DFT (PBE) run on PtCoCu2Al4 (Pmm2) finished: unit cell volume = 106.4 Å³, number of formula units Z = 1, volume per atom = 13.31 Å³
MACE-MPA-0 (machine-learned potential) run on AuInTe2 (R3m) finished: volume of the unit cell (hexagonal axes, Z = 3) = 427.5 Å³
r2SCAN+U run on VMoO5F (P21) finished: cell volume V (Z = 4) = 409.3 Å³
HSE06 hybrid DFT run on BaPtZn (P63/mmc) finished: conventional cell volume (6 atoms) = 158.9 Å³
r2SCAN+rVV10 run on SrAu4S3 (R-3c) finished: unit cell volume (hexagonal axes) = 1063 Å³, number of atoms in the cell = 48
rigid-ion Morse (force field) run on SnGe2SiO8 (Pmmm) finished: unit cell volume = 117.2 Å³, number of formula units Z = 1
r2SCAN meta-GGA run on Y3Fe8Al (R3m) finished: volume of the conventional unit cell (hexagonal axes, Z = 3) = 576.4 Å³
DFT (PBE) run on Na2PtO2 (Immm) finished: cell volume V = 137.8 Å³, number of atoms in the cell = 10, volume per atom = 13.78 Å³
r2SCAN meta-GGA run on Mo5Si2 (P42/mmc) finished: unit cell volume = 812.6 Å³, number of atoms in the cell = 56
rVV10 run on Zr2S3Se (Fmm2) finished: unit cell volume (24 atoms) = 469.0 Å³, volume per atom = 19.54 Å³
HSE06 hybrid DFT run on LiFeF4 (I-4) finished: unit cell volume (12 atoms) = 299.4 Å³
HSE06 hybrid DFT run on AuCu4MgZn3 (Fmm2) finished: volume of the conventional unit cell = 508.3 Å³, number of formula units Z = 4, volume per atom = 14.12 Å³
PET-MAD-S 1.6+D3(BJ) (machine-learned potential) run on antifluorite Mg2Sn (Fm-3m) finished: volume of the conventional unit cell = 301.5 Å³, number of atoms in the cell = 12
DFT-LDA run on CaZn2Al2 (P4/mmm) finished: cell volume = 89.69 Å³, number of formula units Z = 1
MACE-MPA-0+D3(BJ) (machine-learned potential) run on CdZn3O4 (Amm2) finished: cell volume V = 221.1 Å³, number of formula units Z = 2
r2SCAN meta-GGA run on CsScTe2 (P63/mmc) finished: unit-cell volume = 290.4 Å³, number of formula units Z = 2, volume per atom = 36.29 Å³
PW91 run on LaGa2 (P6/mmm) finished: unit cell volume (Z = 1) = 72.81 Å³, volume per atom = 24.27 Å³
r2SCAN meta-GGA run on LaSb2O4Cl (P4/mmm) finished: cell volume V (8 atoms) = 133.2 Å³, volume per atom = 16.64 Å³
DFT (PBE) run on Cu3AsP2Cl2 (Fmm2) finished: volume of the unit cell (Z = 4) = 661.1 Å³
r2SCAN meta-GGA run on Nb5S4 (I4/m) finished: unit cell volume = 311.2 Å³, number of formula units Z = 2
PET-OMAD-S (machine-learned potential) run on Ca3PBrCl2 (P4/mmm) finished: cell volume = 183.3 Å³, number of atoms in the cell = 7, volume per atom = 26.19 Å³
DFT (PBEsol) run on CoAg (Pm-3m) finished: cell volume (Z = 1) = 27.21 Å³
r2SCAN+U run on Mg6CrVO8 (P4/mmm) finished: volume of the unit cell = 153.1 Å³, number of atoms in the cell = 16
PET-OMat-S (machine-learned potential) run on In2B2N3As (Imm2) finished: cell volume V = 218.8 Å³, number of atoms in the cell = 16